tetragonal Sc3RuPt2 (P4/mmm); r²SCAN; volume of the conventional unit cell (Z = 1): 102.7 Å³
tetragonal Th3Si2 (P4/mbm); PBEsol; volume of the conventional unit cell (10 atoms): 247.1 Å³
tetragonal La2FeAlO6 (P4/mmm); CHGNet 0.3.0 (machine-learned potential); volume of the conventional unit cell: 116.6 Å³; number of formula units Z: 1; volume per atom: 11.66 Å³
tetragonal AgPt (P4/mmm); LDA; volume of the conventional unit cell: 30.60 Å³; number of formula units Z: 1; volume per atom: 15.30 Å³
cubic MgZn3O4 (P-43m); PET-MAD-S 1.6+D3(BJ) (machine-learned potential); volume of the conventional unit cell: 93.43 Å³; number of formula units Z: 1
thortveitite-type zinc pyrovanadate; r2SCANh; volume of the conventional unit cell (22 atoms): 265.5 Å³
Ca2HgO2Cl2 (C2/m); PBEsol; volume of the conventional unit cell (14 atoms): 271.5 Å³; volume per atom: 19.39 Å³
Sr5Ca2 (C2/c); PET-OMAD-S (machine-learned potential); volume of the conventional unit cell (Z = 4): 1359 Å³
Ga6P5As (P-4m2); PET-OMAD-S (machine-learned potential); volume of the conventional unit cell: 246.2 Å³; number of formula units Z: 1
rhombohedral HfZr (R-3m); r²SCAN; volume of the conventional unit cell (hexagonal axes): 137.3 Å³; number of formula units Z: 3
cubic Hf3ZrN4 (Pm-3m); r²SCAN; volume of the conventional unit cell (8 atoms): 93.61 Å³
orthorhombic Nb8N5 (Cmmm); PBE; volume of the conventional unit cell: 331.6 Å³; number of atoms in the cell: 26
half-Heusler ZrIrAs; MACE-MPA-0 (machine-learned potential); volume of the conventional unit cell (Z = 4): 231.1 Å³; volume per atom: 19.25 Å³
BaZn2Si2 (I4/mmm); TM; volume of the conventional unit cell: 196.1 Å³; number of formula units Z: 2
tetragonal NiCo6Al (P4/mmm); MACE-MPA-0 (machine-learned potential); volume of the conventional unit cell: 89.23 Å³; number of formula units Z: 1; volume per atom: 11.15 Å³
tetragonal Mn5Fe2Pt7 (P4/mmm); PBEsol (remark: not the ground state); volume of the conventional unit cell: 199.8 Å³; number of atoms in the cell: 14
monoclinic ZnCd7S4Se3Te (Pm); PBE; volume of the conventional unit cell: 444.1 Å³; number of formula units Z: 1
orthorhombic SrPtIn2 (Cmcm); PBE; volume of the conventional unit cell (Z = 4): 403.3 Å³
tetragonal LaAgOSe (P4/nmm); r²SCAN; volume of the conventional unit cell: 160.3 Å³; number of formula units Z: 2
monoclinic Sr2Zn2As3 (C2/m); r²SCAN; volume of the conventional unit cell: 672.0 Å³; number of formula units Z: 4
rhombohedral In4Se3S (R3m); MACE-MPA-0+D3(BJ) (machine-learned potential); volume of the conventional unit cell (hexagonal axes, 24 atoms): 706.2 Å³; volume per atom: 29.43 Å³
hexagonal TiHf2B6 (P6/mmm); PBEsol; volume of the conventional unit cell: 83.92 Å³; number of formula units Z: 1
tetragonal Ta3CuZn2 (P4/mmm); PBEsol; volume of the conventional unit cell: 90.88 Å³; number of atoms in the cell: 6; volume per atom: 15.15 Å³
hexagonal SrMgGa4 (P-6m2); PBEsol; volume of the conventional unit cell: 123.5 Å³; number of formula units Z: 1
stannite CuZn2GaSe4; r2SCAN+rVV10; volume of the conventional unit cell: 351.4 Å³; number of atoms in the cell: 16
LiTiON (Pmmn); r²SCAN; volume of the conventional unit cell: 72.64 Å³; number of atoms in the cell: 8
tetragonal Mn5Bi (P4/nmm); r²SCAN; volume of the conventional unit cell: 236.5 Å³; number of formula units Z: 2
NaPbIrH6 (P3m1); PBEsol; volume of the conventional unit cell (Z = 1): 101.1 Å³
cubic Laves phase MgCu2; r²SCAN; volume of the conventional unit cell: 337.0 Å³; number of atoms in the cell: 24
monoclinic Al2ZrN2 (C2/m); r2SCAN+rVV10; volume of the conventional unit cell (Z = 2): 115.7 Å³
tetragonal YTi2Ge2 (I4/mmm); PBEsol; volume of the conventional unit cell: 186.1 Å³; number of formula units Z: 2
tetragonal Ac2NiMnO6 (P4/mmm); r2SCAN+U; volume of the conventional unit cell (10 atoms): 121.4 Å³; volume per atom: 12.14 Å³